{"compound": "CuInSe2 (copper indium selenide)", "space_group": "C2/m", "experiment": "CuInSe2 (I-42d): band gap = 1.04 eV (298 K)", "method": "HSE06 hybrid DFT", "calculated VBM–CBM gap [eV]": 0.0}